Computed values

| Compound | Symmetry | Method | Result |
|---|---|---|---|
| monoclinic NbW2Ge2Si4 | C2/m | GGA-PBEsol | unit cell volume (18 atoms) 256.0 Å³ |
| Ti3NiSi8 | Pm-3m | LDA | unit cell volume 189.9 Å³; number of atoms in the cell 12 |
| tetragonal NiPtIr2 | I-4m2 | vdW-DF-cx | unit cell volume (Z = 2) 108.4 Å³ |
| Cu2RuWO6 | P-1 | r²SCAN | unit cell volume (20 atoms) 228.0 Å³; volume per atom 11.40 Å³ |
| BaPbSn2Se6 | P4/mmm | SevenNet-l3i5 (machine-learned potential) | unit cell volume (10 atoms) 292.2 Å³ |
| Ruddlesden-Popper Zr2Ba3S7 | I4/mmm | r2SCAN+rVV10 | unit cell volume 638.6 Å³; number of formula units Z 2 |
| orthorhombic BiSnLa | Cmcm | r2SCAN+rVV10 | unit cell volume 372.8 Å³; number of formula units Z 4 |
| tetragonal SnTiS4 | I-4 | r²SCAN | unit cell volume 324.5 Å³; number of atoms in the cell 12 |
| tetragonal SnZn2Sb2I2 | P-4m2 | r2SCAN+rVV10 | unit cell volume 235.3 Å³; number of formula units Z 1 |
| cubic AlPtRhMn | F-43m | HSE06 | unit cell volume (Z = 4) 226.7 Å³ |
| W2Cr4GeSi | P4/mmm | MACE-MPA-0 (machine-learned potential) | unit cell volume 105.8 Å³; number of atoms in the cell 8; volume per atom 13.22 Å³ |
| hexagonal AlPtNb | P-62m | GGA-PBEsol | unit cell volume 141.6 Å³; number of atoms in the cell 9 |
| Pt2Sn3 | P63/mmc | r²SCAN | unit cell volume (10 atoms) 215.9 Å³; volume per atom 21.59 Å³ |
| cubic Mo3Nb5 | Im-3m | r²SCAN | unit cell volume (16 atoms) 270.9 Å³ |
| orthorhombic PtPd5Ge3 | Amm2 | PET-OMAD-S (machine-learned potential) | unit cell volume (Z = 2) 267.1 Å³; volume per atom 14.84 Å³ |
| tetragonal SnMgF6 | P4/mmm | GGA-PBEsol | unit cell volume 131.0 Å³; number of formula units Z 1 |
| tetragonal ZnNi4Fe3 | P4/mmm | r²SCAN | unit cell volume (Z = 1) 90.96 Å³ |
| MnFe2NiB2 | Fmm2 | PET-OMat-S (machine-learned potential) | unit cell volume 219.6 Å³; number of atoms in the cell 24 |
| hexagonal In3Ir2Sc3 | P-62m | GGA-PBEsol | unit cell volume (Z = 1) 154.0 Å³ |
| cubic ordered Mg0.75Cd0.25S | Pm-3m | PET-OMat-S (machine-learned potential) | unit cell volume (8 atoms) 150.0 Å³ |
| tetragonal LuMg4La3 | P4/mmm | r2SCAN+D4 | unit cell volume 236.9 Å³; number of atoms in the cell 8 |
| LuFe2CrO6 | R3 | r2SCAN+U | unit cell volume (hexagonal axes, Z = 3) 325.5 Å³; volume per atom 10.85 Å³ |
| rhombohedral ZnNa3F6 | R3 | SevenNet-l3i5 (machine-learned potential) | unit cell volume (hexagonal axes) 409.7 Å³; number of formula units Z 3; volume per atom 13.66 Å³ |
| cubic VC | - | vdW-DF-cx | unit cell volume 70.88 Å³; number of formula units Z 4; volume per atom 8.860 Å³ |